DFT results

Compound; Space group; Method; Result
Ga2 Ti2 Y1; I4/mmm, No. 139; DFT-r2SCAN; "mean Bader effective charge Q_B of Y 1.65 e; mean Bader effective charge Q_B of Ti 0.82 e; mean Bader effective charge Q_B of Ga -1.64 e"
At1 Br2 La1; P2₁/m, No. 11; r2SCAN+rVV10; "mean Bader effective charge Q_B of La 1.95 e; mean Bader effective charge Q_B of At -0.56 e; mean Bader effective charge Q_B of Br -0.69 e"
Ag3 Ca4 Zn1; Pmm2, No. 25; DFT-r2SCAN; "mean Bader effective charge Q_B of Ca 1.34 e; mean Bader effective charge Q_B of Ag -1.40 e; mean Bader effective charge Q_B of Zn -1.16 e"
Ni2 Sc1 Y1; P4/mmm, No. 123; DFT-r2SCAN; "mean Bader effective charge Q_B of Y 1.47 e; mean Bader effective charge Q_B of Sc 1.48 e; mean Bader effective charge Q_B of Ni -1.48 e"
In8 Sn2 Zn1; C2/m, No. 12; DFT-r2SCAN; "mean Bader effective charge Q_B of Zn -0.08 e; mean Bader effective charge Q_B of In 0.05 e; mean Bader effective charge Q_B of Sn -0.17 e"
Zr2Cr3Ir; Cmcm; DFT-r2SCAN; "mean Bader effective charge Q_B of Zr 1.35 e; mean Bader effective charge Q_B of Cr -0.12 e; mean Bader effective charge Q_B of Ir -2.34 e"
Ag2 K1 Nb1 Se4; Ama2, No. 40; r2SCAN+rVV10; "mean Bader effective charge Q_B of K 0.88 e; mean Bader effective charge Q_B of Ag 0.23 e; mean Bader effective charge Q_B of Nb 1.62 e; mean Bader effective charge Q_B of Se -0.74 e"
Al3 Rh2 Sr1; Cmcm, No. 63; DFT-r2SCAN; "mean Bader effective charge Q_B of Sr 1.34 e; mean Bader effective charge Q_B of Rh -2.72 e; mean Bader effective charge Q_B of Al 1.37 e"
Ag2 La1 Sc2 Sn2; R3̄m, No. 166; DFT-r2SCAN; "mean Bader effective charge Q_B of La 1.37 e; mean Bader effective charge Q_B of Sc 1.38 e; mean Bader effective charge Q_B of Ag -0.90 e; mean Bader effective charge Q_B of Sn -1.17 e"
C5 Sc7; C2/m, No. 12; DFT-r2SCAN; "mean Bader effective charge Q_B of Sc 1.64 e; mean Bader effective charge Q_B of C -2.29 e"
La6 Mg1 Zn1; I4/mmm, No. 139; DFT-r2SCAN; "mean Bader effective charge Q_B of La 0.31 e; mean Bader effective charge Q_B of Mg -0.51 e; mean Bader effective charge Q_B of Zn -1.37 e"
Ge1 Ni2 Pt3; Cmmm, No. 65; DFT-r2SCAN; "mean Bader effective charge Q_B of Ni 0.39 e; mean Bader effective charge Q_B of Pt -0.49 e; mean Bader effective charge Q_B of Ge 0.70 e"